triclinic C10H14Cu2N4O8 in P-1 by HSE06 hybrid DFT => largest sphere-integrated Cu moment magnitude 0.76 μB
trigonal Cs3KOs2O8 in P-3m1 by HSE06 hybrid DFT => largest sphere-integrated Os moment magnitude 0.69 μB, largest sphere-integrated O moment magnitude 0.18 μB
orthorhombic Ag2PdF5 in Immm by HSE06 hybrid DFT => largest sphere-integrated Pd moment magnitude 0.56 μB
monoclinic ZnNiSi2O6 in C2/c by HSE06 hybrid DFT => largest sphere-integrated Ni moment magnitude 1.73 μB
monoclinic Ag2Cu4F9 in C2/c by HSE06 hybrid DFT => largest sphere-integrated Cu moment magnitude 0.68 μB
cubic Ra4Nb3VO12 in Im-3m by HSE06 hybrid DFT => largest sphere-integrated V moment magnitude 2.12 μB, largest sphere-integrated Nb moment magnitude 0.23 μB
monoclinic CaV3O8 in C2/m by HSE06 hybrid DFT => largest sphere-integrated V moment magnitude 0.78 μB
Ba2AcIrO6 in C2/m by HSE06 hybrid DFT => largest sphere-integrated Ir moment magnitude 0.92 μB, largest sphere-integrated O moment magnitude 0.17 μB
MnAlCl5 in C2/c by HSE06 hybrid DFT => largest sphere-integrated Mn moment magnitude 4.43 μB
MgCrF6 in R-3 by HSE06 hybrid DFT => largest sphere-integrated Cr moment magnitude 1.64 μB
monoclinic CoPtO4 in P2_1/c by HSE06 hybrid DFT => largest sphere-integrated Pt moment magnitude 0.27 μB, largest sphere-integrated O moment magnitude 0.18 μB
rhombohedral Bi2MgInO6 in R3 by HSE06 hybrid DFT => largest sphere-integrated O moment magnitude 0.19 μB, largest sphere-integrated Bi moment magnitude 0.11 μB
Rb2Ni(SO4)2·6H2O in P21/c by HSE06 hybrid DFT => largest sphere-integrated Ni moment magnitude 1.74 μB
Ag4BrCl6 in Cm by HSE06 hybrid DFT => largest sphere-integrated Ag moment magnitude 0.38 μB, largest sphere-integrated Br moment magnitude 0.28 μB, largest sphere-integrated Cl moment magnitude 0.24 μB
orthorhombic Mn2TaO5 in Cmcm by HSE06 hybrid DFT => largest sphere-integrated Mn moment magnitude 3.78 μB
monoclinic Rb2TaBr4Cl2 in C2/m by HSE06 hybrid DFT => largest sphere-integrated Ta moment magnitude 0.54 μB